Simulation summary

Mn2TaO5 (space group Cmcm) | r2SCAN+U | Mn 3d projected DOS at the Fermi level (states/eV per Mn atom): 0.62 | Ta 5d projected DOS at the Fermi level (states/eV per Ta atom): 0.096 | O 2p projected DOS at the Fermi level (states/eV per O atom): 0.21
Ag3In2Sn2 (space group C2/m) | DFT-r2SCAN | Ag 4d projected DOS at the Fermi level (states/eV per Ag atom): 0.054 | In 5s projected DOS at the Fermi level (states/eV per In atom): 0.12 | In 5p projected DOS at the Fermi level (states/eV per In atom): 0.31 | Sn 5s projected DOS at the Fermi level (states/eV per Sn atom): 0.097 | Sn 5p projected DOS at the Fermi level (states/eV per Sn atom): 0.39
MnCoAl2 (space group P4/mmm) | DFT-r2SCAN | Mn 3d projected DOS at the Fermi level (states/eV per Mn atom): 0.66 | Co 3d projected DOS at the Fermi level (states/eV per Co atom): 0.35 | Al 3p projected DOS at the Fermi level (states/eV per Al atom): 0.11
Au8Zn3Ga2 (space group Cmmm) | DFT-r2SCAN | Au 5d projected DOS at the Fermi level (states/eV per Au atom): 0.078 | Zn 3d projected DOS at the Fermi level (states/eV per Zn atom): 0.006 | Ga 4s projected DOS at the Fermi level (states/eV per Ga atom): 0.098 | Ga 4p projected DOS at the Fermi level (states/eV per Ga atom): 0.41
Nb12PtSn3 (space group Pmmm) | DFT-r2SCAN | Nb 4d projected DOS at the Fermi level (states/eV per Nb atom): 1.19 | Pt 5d projected DOS at the Fermi level (states/eV per Pt atom): 0.60 | Sn 5s projected DOS at the Fermi level (states/eV per Sn atom): 0.020 | Sn 5p projected DOS at the Fermi level (states/eV per Sn atom): 0.19
Sc2AgSi2 (space group P4/mbm) | DFT-r2SCAN | Sc 3d projected DOS at the Fermi level (states/eV per Sc atom): 0.82 | Ag 4d projected DOS at the Fermi level (states/eV per Ag atom): 0.093 | Si 3p projected DOS at the Fermi level (states/eV per Si atom): 0.22
MnTa2S5 (space group Cmcm) | r2SCAN+rVV10 | Mn 3d projected DOS at the Fermi level (states/eV per Mn atom): 0.36 | Ta 5d projected DOS at the Fermi level (states/eV per Ta atom): 0.32 | S 3p projected DOS at the Fermi level (states/eV per S atom): 0.067
Ta5NbRu4 (space group C2/m) | DFT-r2SCAN | Ta 5d projected DOS at the Fermi level (states/eV per Ta atom): 0.58 | Nb 4d projected DOS at the Fermi level (states/eV per Nb atom): 0.93 | Ru 4d projected DOS at the Fermi level (states/eV per Ru atom): 0.68
Ti2Mn4Zn3C3 (space group C2/c) | DFT-r2SCAN | Ti 3d projected DOS at the Fermi level (states/eV per Ti atom): 0.70 | Mn 3d projected DOS at the Fermi level (states/eV per Mn atom): 0.47 | Zn 3d projected DOS at the Fermi level (states/eV per Zn atom): 0.008 | C 2p projected DOS at the Fermi level (states/eV per C atom): 0.032
Ti2FeNi9 (space group P4/mmm) | DFT-r2SCAN | Ti 3d projected DOS at the Fermi level (states/eV per Ti atom): 0.15 | Fe 3d projected DOS at the Fermi level (states/eV per Fe atom): 0.12 | Ni 3d projected DOS at the Fermi level (states/eV per Ni atom): 0.38
MgIr2Al (space group P4/mmm) | DFT-r2SCAN | Ir 5d projected DOS at the Fermi level (states/eV per Ir atom): 0.26 | Al 3p projected DOS at the Fermi level (states/eV per Al atom): 0.17
Sr2Pd6P (space group C2/m) | DFT-r2SCAN | Sr 4d projected DOS at the Fermi level (states/eV per Sr atom): 0.28 | Pd 4d projected DOS at the Fermi level (states/eV per Pd atom): 0.31 | P 3p projected DOS at the Fermi level (states/eV per P atom): 0.79
Pd2ZnSi (space group Cmcm) | DFT-r2SCAN | Pd 4d projected DOS at the Fermi level (states/eV per Pd atom): 0.15 | Zn 3d projected DOS at the Fermi level (states/eV per Zn atom): 0.005 | Si 3p projected DOS at the Fermi level (states/eV per Si atom): 0.28
Pd2Au3Zn4 (space group C2/m) | DFT-r2SCAN | Pd 4d projected DOS at the Fermi level (states/eV per Pd atom): 0.14 | Au 5d projected DOS at the Fermi level (states/eV per Au atom): 0.052 | Zn 3d projected DOS at the Fermi level (states/eV per Zn atom): 0.006
WPdPt6 (space group P4/mmm) | DFT-r2SCAN | W 5d projected DOS at the Fermi level (states/eV per W atom): 0.63 | Pd 4d projected DOS at the Fermi level (states/eV per Pd atom): 0.71 | Pt 5d projected DOS at the Fermi level (states/eV per Pt atom): 0.70
Sc5GeS4 (space group I4/m) | DFT-r2SCAN | Sc 3d projected DOS at the Fermi level (states/eV per Sc atom): 0.69 | Ge 4s projected DOS at the Fermi level (states/eV per Ge atom): 0.004 | Ge 4p projected DOS at the Fermi level (states/eV per Ge atom): 0.13 | S 3p projected DOS at the Fermi level (states/eV per S atom): 0.056